Q: What does r2SCAN give for tetragonal La2NiIr3Sb4 in P-4m2?
A: The calculated band gap with spin-orbit coupling is 0.00 eV.

Q: What does r2SCAN give for tetragonal NiAlCu2 in I-4m2?
A: The volume is 12 Å³ per atom.

Task: estimate the HSE06 result for tetragonal ordered LiMg0.5Cd0.5As in P-4m2 (in the unit cell of Li2MgCdP2).
Answer: calculated band gap 1.8 eV

Task: estimate the r2SCAN result for ordered Hf0.5Zr0.5O2 in Cmmm.
Answer: thermal expansion at 300 K (a) 1.8 ppm/K, thermal expansion at 300 K (b) 2.3 ppm/K and thermal expansion at 300 K (c) 5.5 ppm/K

Q: What does r2SCAN+rVV10 give for triclinic C3H12NNaO8P2 in P-1?
A: The field gradient Vzz (Na) is 0.74 ×10²¹ V/m², the field gradient's asymmetry (Na) is 0.74, the quadrupole coupling size (Na) is 1.87 MHz, the highest NQR line (Na) is 1.02 MHz, the field gradient Vzz (N) is 2.26 ×10²¹ V/m² and the field gradient's asymmetry (N) is 0.57.

Task: estimate the SG4 result for a (0001) film of Cu2Sn3 (about 8 Å thick, with Ag for the outermost Cu).
Answer: work function 3.7 eV

Q: What does r2SCAN give for monoclinic K2ZnCr2O8·2H2O in C2/c?
A: The bulk modulus is 36 GPa.

Task: estimate the r2SCAN result for monoclinic MgPd6As2 in C2/m.
Answer: plasma frequency 4.39 eV, rms Fermi velocity 5.14 ×10⁵ m/s, resistivity times mean free path 14.0 ×10⁻¹⁶ Ω m², lowest plasma frequency 3.93 eV, highest plasma frequency 4.90 eV and resistivity times mean free path along best axis 12.0 ×10⁻¹⁶ Ω m²

Q: What does r2SCAN+rVV10 give for Bi3SbTe6 in R3m?
A: The net magnetic moment is 0.0 μB per atom.

Q: What does r2SCAN + SOC give for MgAl2SiN4 in I-42m?
A: The r2SCAN gap with the coupling is 3.81 eV.

Q: What does r2SCAN give for monoclinic BaNp4O12 in C2/m?
A: The energy above hull is 105 meV/atom, the cohesive energy is 6.28 eV/atom, the density is 7.11 g/cm³ and the formation energy with spin-orbit coupling is -3.186 eV/atom.

Task: estimate the r2SCAN+rVV10 with HSE06 band edges result for a FeAs2(010)/Bi2Al4O9(010) stack.
Answer: valence offset (film less substrate) 1.45 eV and conduction offset (film less substrate) -1.08 eV